Calculated properties

compound; symmetry; functional; WGP extinction ratio at λ = 365 nm [dB]; TM transmittance of the wire grid at 365 nm [%]
cubic HgTe; F-43m, No. 216; Meep, on r2SCAN+rVV10; 17.6; 69